First-principles data

Mg₅AlSn₄ (P4/mmm) was studied in r2SCAN meta-GGA, where its absorption cross section per particle volume (C_abs/V) for a small sphere immersed in water, 400 to 700 nm equals 8.0 μm²/μm³ and its absorption cross section per particle volume (C_abs/V) for a small sphere immersed in water, 700 to 1350 nm equals 2.7 μm²/μm³.
Within r2SCAN meta-GGA, Ti₂PdIn (P4/mmm) is found to have an absorption cross section per particle volume (C_abs/V) for a small sphere immersed in water, 400 to 700 nm of 14 μm²/μm³ and an absorption cross section per particle volume (C_abs/V) for a small sphere immersed in water, 700 to 1350 nm of 5.3 μm²/μm³.
Within r2SCAN meta-GGA, La3Ir8Sn (R3m) is found to have an absorption cross section per particle volume (C_abs/V) for a small sphere immersed in water, 400 to 700 nm of 13 μm²/μm³ and an absorption cross section per particle volume (C_abs/V) for a small sphere immersed in water, 700 to 1350 nm of 2.7 μm²/μm³.
Within r2SCAN meta-GGA, Sn₂GeAsP₂ (Fmm2) is found to have an absorption cross section per particle volume (C_abs/V) for a small sphere immersed in water, 400 to 700 nm of 7.9 μm²/μm³ and an absorption cross section per particle volume (C_abs/V) for a small sphere immersed in water, 700 to 1350 nm of 4.3 μm²/μm³.
Ca2Au3Al4Ge (P-4m2) was studied in r2SCAN meta-GGA, where its absorption cross section per particle volume (C_abs/V) for a small sphere immersed in water, 400 to 700 nm equals 21 μm²/μm³ and its absorption cross section per particle volume (C_abs/V) for a small sphere immersed in water, 700 to 1350 nm equals 4.4 μm²/μm³.
Ca₂Ag₄ZnAl₃ (P4̄m2) was studied in r2SCAN meta-GGA, where its absorption cross section per particle volume (C_abs/V) for a small sphere immersed in water, 400 to 700 nm equals 32 μm²/μm³ and its absorption cross section per particle volume (C_abs/V) for a small sphere immersed in water, 700 to 1350 nm equals 3.1 μm²/μm³.
Within r2SCAN meta-GGA, Th6AsP2S3 (C2/m) is found to have an absorption cross section per particle volume (C_abs/V) for a small sphere immersed in water, 400 to 700 nm of 34 μm²/μm³ and an absorption cross section per particle volume (C_abs/V) for a small sphere immersed in water, 700 to 1350 nm of 5.7 μm²/μm³.
Within r2SCAN meta-GGA, NiCu₅Zn₄ (P4/mmm) is found to have an absorption cross section per particle volume (C_abs/V) for a small sphere immersed in water, 400 to 700 nm of 28 μm²/μm³ and an absorption cross section per particle volume (C_abs/V) for a small sphere immersed in water, 700 to 1350 nm of 2.1 μm²/μm³.
Mg₃GaN (Pm3̄m) was studied in r2SCAN meta-GGA, where its absorption cross section per particle volume (C_abs/V) for a small sphere immersed in water, 400 to 700 nm equals 35 μm²/μm³ and its absorption cross section per particle volume (C_abs/V) for a small sphere immersed in water, 700 to 1350 nm equals 4.4 μm²/μm³.
SrNiPdAs2 (P4/nmm) was studied in r2SCAN meta-GGA, where its absorption cross section per particle volume (C_abs/V) for a small sphere immersed in water, 400 to 700 nm equals 29 μm²/μm³ and its absorption cross section per particle volume (C_abs/V) for a small sphere immersed in water, 700 to 1350 nm equals 7.5 μm²/μm³.
Within r2SCAN meta-GGA, La3Au8In3 (Immm) is found to have an absorption cross section per particle volume (C_abs/V) for a small sphere immersed in water, 400 to 700 nm of 22 μm²/μm³ and an absorption cross section per particle volume (C_abs/V) for a small sphere immersed in water, 700 to 1350 nm of 4.2 μm²/μm³.
Within r2SCAN+rVV10, BaZnAs₂ (I4/mmm) is found to have an absorption cross section per particle volume (C_abs/V) for a small sphere immersed in water, 400 to 700 nm of 9.9 μm²/μm³ and an absorption cross section per particle volume (C_abs/V) for a small sphere immersed in water, 700 to 1350 nm of 15 μm²/μm³.